At the r²SCAN level, YTaNi2Sn2 (R3m, rhombohedral) shows a density ρ of 8.899 g cm⁻³, a ⟨dNN⟩ of 2.548 Å, a cell parameter a of 4.316 Å, a c of 21.68 Å and an average distance from the Ta site to its 4 nearest neighbors of 2.579 Å.
According to r2SCAN+U, Ag2NiMnO4 (P2/c, monoclinic) has a density ρ of 6.93 g cm⁻³ and a decomposition energy (negative if stable) of -63 meV per atom.
At the r2SCAN+D3(BJ) level, In4Sb2Se9 (Cm) shows a density ρ of 5.999 g cm⁻³, a ⟨dNN⟩ of 2.708 Å, a cell parameter a of 19.15 Å, a lattice constant b of 3.993 Å, a c of 13.23 Å and a lattice parameter β (conventional cell) of 129.3 degrees.
According to r2SCAN+rVV10, amorphous Sn75Zn14In11 oxide (remark: a learned potential made the glass) has a density ρ of 6.588 g cm⁻³, a Young's modulus (Y) of 127.269 GPa, a mean number of nearest neighbours around a cation of 5.671, a mean bond length of 2.068 Å and a ΔEf of -1.741 eV per atom.
At the r2SCAN+rVV10 level, Mg15OsBr6Cl26 (C2/m, monoclinic) shows a density ρ of 2.97 g cm⁻³, a decomposition energy (negative if stable) of 36 meV per atom and a cohesion energy of 3.63 eV per atom.
According to r²SCAN, Y5Ge6 (Cmmm, orthorhombic) has a density ρ of 5.95 g cm⁻³.
According to GGA-PBEsol, Au2CdSiS4 (I-42m, tetragonal) has a density ρ of 6.453 g cm⁻³, a ⟨dNN⟩ of 2.282 Å, a cell parameter a of 5.578 Å and an average distance from the Au site to its 4 nearest neighbors of 2.465 Å.
At the r2SCAN+rVV10 level, Zr2SnS6 (P3m1, trigonal) shows a density ρ of 3.96 g cm⁻³, a decomposition energy (negative if stable) of 1 meV per atom and a cohesion energy of 5.13 eV per atom.
At the r2SCAN+rVV10 level, Hg3CrO6 (P-1, triclinic) shows a density ρ of 8.34 g cm⁻³, a decomposition energy (negative if stable) of 29 meV per atom and a cohesion energy of 3.31 eV per atom.
According to r²SCAN, Ti6Co7 (R-3m, rhombohedral) has a density ρ of 6.83 g cm⁻³, a decomposition energy (negative if stable) of 152 meV per atom, a cohesion energy of 4.93 eV per atom and an electronic DOS g(EF) of 0.85 per eV per atom.
At the r²SCAN level, ZnPb3Sn2Te6 (C2/m, monoclinic) shows a density ρ of 7.241 g cm⁻³, a ⟨dNN⟩ of 3.033 Å, a cell parameter a of 19.56 Å, a lattice constant b of 4.525 Å, a c of 9.065 Å and a lattice parameter β (conventional cell) of 105.0 degrees.
According to r2SCAN+rVV10, Ag3RuCl6 (P2/m, monoclinic) has a density ρ of 5.05 g cm⁻³, a decomposition energy (negative if stable) of 16 meV per atom, a cohesion energy of 3.12 eV per atom and an electronic DOS g(EF) of 0.27 per eV per atom.
According to r²SCAN, melt-quenched amorphous ZrSiB (atomic ratio Zr:Si:B = 74:9:17) (remark: a learned potential made the glass) has a density ρ of 6.116 g cm⁻³, an average CN of 11.79, a mean bond length of 3.023 Å and a ΔEf of -0.246 eV per atom.
According to r2SCAN+rVV10, glassy SbTeSeS (atomic ratio Sb:Te:Se:S = 14:13:64:9) (remark: a learned potential made the glass) has a density ρ of 4.64 g cm⁻³.
At the r2SCAN+rVV10 level, Mg3Sb2 (R-3c, rhombohedral) shows a density ρ of 3.87 g cm⁻³ and a cohesion energy of 2.65 eV per atom. When Mg3Sb2 (P-3m1) is measured, the density is 4.088 g/cm³ (298 K).
At the r²SCAN level, HfW7 (Im-3m, cubic) shows a density ρ of 18.64 g cm⁻³, a decomposition energy (negative if stable) of 80 meV per atom, a cohesion energy of 7.75 eV per atom and an electronic DOS g(EF) of 0.33 per eV per atom.
At the r²SCAN level, ThC (R-3m, rhombohedral) shows a density ρ of 10.63 g cm⁻³, a decomposition energy (negative if stable) of 45 meV per atom, a cohesion energy of 7.15 eV per atom and an electronic DOS g(EF) of 0.56 per eV per atom. Experimentally, ThC (Fm-3m) has a cohesive energy of 1435 kJ/mol (heats of formation). Experimentally, ThC (NaCl type, Fm-3m) has a density of 10.67 g/cm³ (x-ray).
According to r²SCAN, ordered InP0.4Sb0.6 (I-4m2, tetragonal) has a density ρ of 5.331 g cm⁻³, a ⟨dNN⟩ of 2.693 Å, a cell parameter a of 4.453 Å, a c of 31.45 Å and an average distance from the In site to its 4 nearest neighbors of 2.729 Å.
At the r²SCAN level, glassy Zr3N (remark: a learned potential made the glass) shows a density ρ of 6.466 g cm⁻³, an average CN of 11.03, a mean bond length of 2.969 Å and a ΔEf of -0.795 eV per atom.
At the r²SCAN level, Ca2Ni3IrSb4 (P-4m2, tetragonal) shows a density ρ of 7.74 g cm⁻³.
At the r²SCAN level, La3InO (P4/mmm, tetragonal) shows a density ρ of 6.976 g cm⁻³, a ⟨dNN⟩ of 2.720 Å, a cell parameter a of 3.683 Å, a c of 9.609 Å and an average distance from the In site to its 8 nearest neighbors of 3.473 Å.
According to r²SCAN, Ni18AlO38 (P-3) has a density ρ of 4.88 g cm⁻³, a cohesion energy of 4.38 eV per atom and an electronic DOS g(EF) of 0.32 per eV per atom.
According to r2SCAN+rVV10, amorphous Ge38Sb28Te34 (remark: a learned potential made the glass) has a density ρ of 5.723 g cm⁻³, a Young's modulus (Y) of 34.557 GPa, an average CN of 3.137, a mean bond length of 2.717 Å and a ΔEf of 0.090 eV per atom.
At the r²SCAN level, WFe14Al (P4/mmm, tetragonal) shows a density ρ of 8.57 g cm⁻³.
According to r2SCAN+rVV10, glassy Hf25Si4.3Ge4O66.7 (remark: a learned potential made the glass) has a density ρ of 7.766 g cm⁻³, a Young's modulus (Y) of 132.959 GPa, a mean number of nearest neighbours around a cation of 5.785, a mean bond length of 2.029 Å and a ΔEf of -3.369 eV per atom.
At the r²SCAN level, KNb13O33 (C2/m, monoclinic) shows a density ρ of 4.41 g cm⁻³.
According to r²SCAN, Na3LiZn2Si2S8 (P-4, tetragonal) has a density ρ of 2.47 g cm⁻³, a decomposition energy (negative if stable) of 40 meV per atom and a cohesion energy of 3.66 eV per atom.